When La2Ru2GaSn [Cm] is calculated with DFT-r2SCAN, the energy above the convex hull is 36 meV per atom, the cohesive energy is 5.00 eV atom⁻¹, the N(EF) is 0.69 per eV per atom, the Sommerfeld constant without mass enhancement is 9.72 mJ/(mol K²), the density is 8.08 g cm⁻³ and the formation enthalpy with spin-orbit coupling is -0.576 eV atom⁻¹.
We ran PET-OMAD-S (machine-learned potential) on Sc₆B₂InSn [Fm3̄m, cubic] and found that its orientation-averaged linear thermal expansion coefficient αL(300 K) is 9.020 10⁻⁶/K, its mean Gruneisen parameter ⟨γ⟩ (300 K) is 1.139, its molar heat capacity at constant pressure and 300 K is 222.9 J/(mol K) and its standard entropy at 298.15 K is 292.9 J/(mol K).